Calculated properties

[DFT-r2SCAN] hexagonal lanthanum(III) oxide in P-3m1: average QTAIM charge of La = 2.09 e, average QTAIM charge of O = -1.39 e
[DFT-HSE06] Na₂O₄Os in P-62m, (11-20) surface plane, 2 Na termination above 2 O, from the bulk band edges: surface ionization energy = 4.42 eV
[r2SCAN+U and HSE06] BaMn₂O₁₄Si₄Sr₂ in C2 (remark: signs depend on the cell's orientation): piezoelectric constant e34 = -0.01 C/m2, piezoelectric constant e36 = -0.41 C/m2
[DFT-r2SCAN] MnFePtCo in Imm2, -1.2% uniaxial strain along [100]: average DOS within approximately ±0.4 eV of the Fermi level = 0.928 states/eV per atom, largest local magnetic moment (spin contribution) = 3.385 μB
[r2SCAN+rVV10] Ge₃S₅ in P2₁/c: mass density = 3.27 g/cm³, formation energy ΔEcp relative to the most competing phases = 0 meV/atom, atomization energy per atom = 3.82 eV atom⁻¹
[DFT-r2SCAN] NbNi4B2 in Cmmm: average QTAIM charge of Nb = 1.59 e, average QTAIM charge of Ni = -0.11 e, average QTAIM charge of B = -0.57 e
[r2SCAN with HSE06 band edges] InGaN2 in Pmc21, N on In's site, in equilibrium with the phases into which the crystal would decompose: E_form at the VBM (q = +2) = 4.52 eV, E_form at the VBM (q = +1) = 5.59 eV, E_form at the VBM (q = 0) = 6.17 eV, E_form at the VBM (q = -1) = 7.95 eV
[r2SCAN+U] MnCmTeO6 in C2/c: electron effective mass mn* (density of states) = 3.8 mₑ, effective density of states in the conduction band at 300 K = 1.8e+20 cm⁻³, ΔE to next CB (same spin) = 0.05 eV, hole eff. mass = 7.0 mₑ, effective hole mass for density of states calculations = 5.8 mₑ, valence-band effective DOS at 300 K = 3.5e+20 cm⁻³
[r2SCAN+rVV10 with HSE06 band edges] defect chalcopyrite zinc gallium telluride, N substituting for Te (NTe) (remark: further charges may be stable): acceptor level (0/-1) above Ev = 0.17 eV, acceptor level (0/-1) below Ec = 1.64 eV
[r2SCAN0] Ca2CuO3 in Immm: theoretical lowest direct bandgap = 5.12 eV
[DFT-r2SCAN] CoHfNiTi in F-43m: Hf 5d PDOS at EF (states/eV/Hf atom) = 0.67, Ti 3d PDOS at EF (states/eV/Ti atom) = 1.06, Co 3d PDOS at EF (states/eV/Co atom) = 0.27, Ni 3d PDOS at EF (states/eV/Ni atom) = 0.60
[DFT-r2SCAN] Dy₄MgRh in F-43m, (111) surface plane, 3 Dy termination above Mg: workfunction = 2.93 eV
[PBE0] alpha-quartz SiO2 in P3221, Al on Si's site next to Hf on Si's site: pair binding energy for (Al_Si-Hf_Si) (q = 0) formed from Al_Si (q = 0) + Hf_Si (q = 0) (positive = bound) = 0.13 eV, pair binding energy for (Al_Si-Hf_Si) (q = -1) formed from Al_Si (q = -1) + Hf_Si (q = 0) (positive = bound) = -0.17 eV
[r2SCAN+U] Ba2La2CoTe2O12 in R-3, at 300 K: frequency at 50% cumulative lattice thermal conductivity for 100 nm grains = 55 cm^-1, frequency at 90% cumulative lattice thermal conductivity for 100 nm grains = 180 cm^-1
[DFT-r2SCAN] Mg₂NOY₆ in Fm-3m: Y 4d electron count per atom (filled states) = 2.1, barycentre of the filled part of the Y 4d band referenced to the Fermi energy = -1.38 eV, O 2p electron count per atom (filled states) = 4.9, barycentre of the filled part of the O 2p band referenced to the Fermi energy = -5.96 eV, N 2p electron count per atom (filled states) = 4.1, barycentre of the filled part of the N 2p band referenced to the Fermi energy = -3.88 eV
[DFT-r2SCAN] CGaLa₃ in C2/m: elastic stiffness constant C46 = -2.0 GPa
[DFT-r2SCAN] amorphous Cu66Ni19P15 (remark: a learned potential made the glass; this method failed its lab check): total thermal conductivity κ_tot at T = 300 K = 6.60 W/mK, electronic part of the thermal conductivity (κel) at 300 K = 5.84 W/mK, phonon thermal conductivity at 300 K = 0.76 W/mK
[DFT-r2SCAN] La2Al3Si2 in C2/m: imaginary dielectric function ε2 (interband only) at 3 eV = 18, imaginary dielectric function ε2 (interband only) at 5 eV = 7.9
[DFT-r2SCAN] Nb₃Ta₂Ti₂ in C2/m: ρλ figure of merit along the worst transport axis = 9.58 ×10⁻¹⁶ Ω m²
[DFT-r2SCAN] AgAl₂Pd₉ in P4/mmm: dNN(Pd–Al) = 2.69 Å, first-neighbor distance r(Pd–Pd) = 2.71 Å, dNN(Pd–Ag) = 2.78 Å
[DFT-r2SCAN] LaMnRh₂Y in Pmmn, superlattice with 2/2 periodicity: average DOS within approximately ±0.4 eV of the Fermi level = 0.669 states/eV per atom, spin polarization near the Fermi level = -19.75 %, largest local magnetic moment (spin contribution) = 4.050 μB
[r2SCAN with HSE06 band edges] As₂GeO₄ in P2₁/c, H at an interstitial site (Hᵢ), at the defect's most favorable μ limit (remark: further charges may be stable): E_form at the VBM (q = +1) = -0.27 eV, E_form at the VBM (q = 0) = 2.33 eV, E_form at the VBM (q = -1) = 3.42 eV
[r2SCAN+rVV10] CuGaTe₄Zn₂ in I-42m, neutral vacant Zn site (VZn), Zn-rich chemical potentials: unrelaxed E_form = 2.07 eV, ΔM_tot = 0.0 μB
[DFT-r2SCAN] Fe₄RuV₅ in P4/mmm: local magnetic moment on Ru = 0.24 μB